Calculated properties

Formula; Symmetry; Case; Method; Remark; Result
YZrFe₄Si₄; P4/mmm; -; r²SCAN; -; bulk modulus 141 GPa
Zr4Co2AsP; Pm; -; r²SCAN; -; "shear modulus 83.7 GPa; Young's modulus 210 GPa; Poisson ratio 0.25; density 7.10 g/cm³; hydrostatic bulk modulus 142 GPa; universal anisotropy index 0.25"
4H-SiC; P6₃mc; scandium–boron defect pair (Sc_Si–B_C); HSE; B_C–Sc_Si can rearrange into a lower defect; "binding energy (positive if they attract) (B_C(0) + Sc_Si(0) → B_C–Sc_Si(0)) 1.50 eV; binding energy (positive if they attract) (B_C(0) + Sc_Si(-1) → B_C–Sc_Si(-1)) 0.63 eV; binding energy (positive if they attract) (B_C(-1) + Sc_Si(-1) → B_C–Sc_Si(-2)) -1.16 eV"
TlAgCd2Se4; I-42m; (102) surface; r²SCAN; -; surface energy 0.34 J/m²